We ran DFT (PBE) on GeSc2SeTe3 [Imm2] and found that its cell volume V is 393.3 Å³, its number of atoms in the cell is 14 and its volume per atom is 28.09 Å³.
We ran DFT (PBEsol) on cupric oxide [P4_2/mmc] and found that its cell volume V (4 atoms) is 43.26 Å³.
We ran vdW-DF-C09 on Ge3Si [Cm] and found that its cell volume V is 182.6 Å³ and its number of formula units Z is 2.
We ran hybrid DFT (HSE06) on Ti5Ru [Cmmm] and found that its cell volume V is 194.0 Å³, its number of atoms in the cell is 12 and its volume per atom is 16.17 Å³.
When Ni9ScY2 [R-3m] is calculated with DFT (PBEsol), the cell volume V (hexagonal axes, 36 atoms) is 485.0 Å³.
When CuPr2Ge6 [C2/m] is calculated with DFT (r2SCAN), the cell volume V is 745.2 Å³, the number of atoms in the cell is 36 and the volume per atom is 20.70 Å³.
We ran mBEEF on GaIn3N2As2 [P3m1] and found that its cell volume V is 162.3 Å³, its number of atoms in the cell is 8 and its volume per atom is 20.29 Å³.
When Ga2Zn2La [I4/mmm] is calculated with DFT (r2SCAN), the cell volume V is 194.7 Å³ and the number of formula units Z is 2.